Simulation summary

compound, symmetry, functional, result
NaBaMoF6, No. 149, r2SCAN+U, field gradient Vzz (F) 6.99 ×10²¹ V/m²; field gradient's asymmetry (F) 0.17
Sc2ZrCu3Al3, No. 38, r2SCAN meta-GGA, field gradient Vzz (Sc) -2.53 ×10²¹ V/m²; field gradient's asymmetry (Sc) 0.31; quadrupole coupling size (Sc) 13.4 MHz; highest NQR line (Sc) 2.85 MHz; field gradient Vzz (Zr) -4.26 ×10²¹ V/m²; field gradient's asymmetry (Zr) 0.76
BaCoZnGa2, No. 123, r2SCAN meta-GGA, field gradient Vzz (Ba) -0.53 ×10²¹ V/m²; field gradient's asymmetry (Ba) 0.00; quadrupole coupling size (Ba) 3.02 MHz; highest NQR line (Ba) 1.51 MHz; field gradient Vzz (Co) -1.84 ×10²¹ V/m²; field gradient's asymmetry (Co) 0.00
Sc4PdAl12, No. 229, r2SCAN meta-GGA, field gradient Vzz (Sc) 2.34 ×10²¹ V/m²; field gradient's asymmetry (Sc) 0.00; quadrupole coupling size (Sc) 12.4 MHz; highest NQR line (Sc) 2.66 MHz; field gradient Vzz (Pd) 0.00 ×10²¹ V/m²
Y2Fe2Si2C, C2/m, r2SCAN meta-GGA, field gradient Vzz (Y) -1.22 ×10²¹ V/m²; field gradient's asymmetry (Y) 0.47; field gradient Vzz (Fe) -2.77 ×10²¹ V/m²; field gradient's asymmetry (Fe) 0.53; field gradient Vzz (Si) 3.92 ×10²¹ V/m²; field gradient's asymmetry (Si) 0.69
Hf5NiSn3, No. 193, r2SCAN meta-GGA, field gradient Vzz (Sn) 9.47 ×10²¹ V/m²; field gradient's asymmetry (Sn) 0.79
wilhelmkleinite (ZnFe2(AsO4)2(OH)2), -, r2SCAN+U, field gradient Vzz (H) 3.59 ×10²¹ V/m²; field gradient's asymmetry (H) 0.06; quadrupole coupling size (H) 0.248 MHz; highest NQR line (H) 0.189 MHz; field gradient Vzz (As) -2.07 ×10²¹ V/m²; field gradient's asymmetry (As) 0.12
AgAu6Ga, No. 123, r2SCAN meta-GGA, field gradient Vzz (Ag) 0.92 ×10²¹ V/m²; field gradient's asymmetry (Ag) 0.00; field gradient Vzz (Ga) -0.48 ×10²¹ V/m²; field gradient's asymmetry (Ga) 0.00; quadrupole coupling size (Ga) 1.99 MHz; highest NQR line (Ga) 0.994 MHz
Mn5VCl12, No. 12, r2SCAN+U+rVV10, field gradient Vzz (V) 0.01 ×10²¹ V/m²; field gradient's asymmetry (V) 0.25; quadrupole coupling size (V) 0.012 MHz; highest NQR line (V) 0.003 MHz
Sc12Ni6Au, No. 204, r2SCAN meta-GGA, field gradient Vzz (Sc) 1.50 ×10²¹ V/m²; field gradient's asymmetry (Sc) 0.47; quadrupole coupling size (Sc) 7.96 MHz; highest NQR line (Sc) 1.67 MHz; field gradient Vzz (Ni) -6.48 ×10²¹ V/m²; field gradient's asymmetry (Ni) 0.82
BaAuF, No. 63, r2SCAN+rVV10, field gradient Vzz (Ba) 3.03 ×10²¹ V/m²; field gradient's asymmetry (Ba) 0.98; quadrupole coupling size (Ba) 17.3 MHz; highest NQR line (Ba) 9.92 MHz; field gradient Vzz (F) 0.42 ×10²¹ V/m²; field gradient's asymmetry (F) 0.57
W2AlSi, No. 99, r2SCAN meta-GGA, field gradient Vzz (Al) -2.32 ×10²¹ V/m²; field gradient's asymmetry (Al) 0.00; quadrupole coupling size (Al) 8.22 MHz; highest NQR line (Al) 2.47 MHz; field gradient Vzz (Si) -1.71 ×10²¹ V/m²; field gradient's asymmetry (Si) 0.00
AgHfGeO5, No. 15, r2SCAN meta-GGA, field gradient Vzz (Ag) -5.98 ×10²¹ V/m²; field gradient's asymmetry (Ag) 0.98; field gradient Vzz (Hf) 13.2 ×10²¹ V/m²; field gradient's asymmetry (Hf) 0.98; quadrupole coupling size (Hf) 1073 MHz; highest NQR line (Hf) 206 MHz
Ni2Pd2Pt5, No. 12, r2SCAN meta-GGA, field gradient Vzz (Ni) 3.49 ×10²¹ V/m²; field gradient's asymmetry (Ni) 0.20; quadrupole coupling size (Ni) 13.7 MHz; highest NQR line (Ni) 6.88 MHz; field gradient Vzz (Pd) -1.09 ×10²¹ V/m²
Sr3Ga3Al2, No. 63, r2SCAN meta-GGA, field gradient Vzz (Al) -0.56 ×10²¹ V/m²; field gradient's asymmetry (Al) 0.71; quadrupole coupling size (Al) 2.00 MHz; highest NQR line (Al) 0.554 MHz
Sc2NH2, No. 164, r2SCAN meta-GGA, field gradient Vzz (Sc) 0.30 ×10²¹ V/m²; field gradient's asymmetry (Sc) 0.00; quadrupole coupling size (Sc) 1.59 MHz; highest NQR line (Sc) 0.340 MHz; field gradient Vzz (N) -0.05 ×10²¹ V/m²; field gradient's asymmetry (N) 0.00
CrMnIr4Ga2, P4/mmm, r2SCAN meta-GGA, field gradient Vzz (Cr) 1.55 ×10²¹ V/m²; quadrupole coupling size (Cr) 5.61 MHz; highest NQR line (Cr) 2.82 MHz; field gradient Vzz (Mn) 0.07 ×10²¹ V/m²
C8H24Cl2N2O, No. 15, r2SCAN+rVV10, field gradient Vzz (O) -13.9 ×10²¹ V/m²; field gradient's asymmetry (O) 0.76; quadrupole coupling size (O) 8.62 MHz; highest NQR line (O) 2.37 MHz; field gradient Vzz (N) 2.02 ×10²¹ V/m²; field gradient's asymmetry (N) 0.14
Mg4Ir7Sb6, No. 229, r2SCAN meta-GGA, field gradient Vzz (Mg) 3.09 ×10²¹ V/m²; field gradient's asymmetry (Mg) 0.00; quadrupole coupling size (Mg) 14.9 MHz; highest NQR line (Mg) 4.46 MHz; field gradient Vzz (Sb) -2.61 ×10²¹ V/m²; field gradient's asymmetry (Sb) 0.00
TmAuIn, No. 189, r2SCAN meta-GGA, field gradient Vzz (In) -6.70 ×10²¹ V/m²; field gradient's asymmetry (In) 0.57; quadrupole coupling size (In) 125 MHz; highest NQR line (In) 20.3 MHz
Sr2BiPtO6, No. 12, r2SCAN meta-GGA, field gradient Vzz (Sr) -7.49 ×10²¹ V/m²; field gradient's asymmetry (Sr) 0.52; quadrupole coupling size (Sr) 55.3 MHz; highest NQR line (Sr) 9.01 MHz; field gradient Vzz (Bi) -42.6 ×10²¹ V/m²; field gradient's asymmetry (Bi) 0.02
Sr2YPt4Ge3, No. 115, r2SCAN meta-GGA, field gradient Vzz (Sr) 3.18 ×10²¹ V/m²; field gradient's asymmetry (Sr) 0.04; quadrupole coupling size (Sr) 23.4 MHz; highest NQR line (Sr) 3.91 MHz; field gradient Vzz (Y) 6.34 ×10²¹ V/m²; field gradient's asymmetry (Y) 0.00
Rh7Zn, No. 225, r2SCAN meta-GGA, field gradient Vzz (Zn) 0.00 ×10²¹ V/m²
MgSn2, No. 166, r2SCAN meta-GGA, field gradient Vzz (Mg) -0.67 ×10²¹ V/m²; field gradient's asymmetry (Mg) 0.00; quadrupole coupling size (Mg) 3.21 MHz; highest NQR line (Mg) 0.964 MHz; field gradient Vzz (Sn) -2.42 ×10²¹ V/m²; field gradient's asymmetry (Sn) 0.00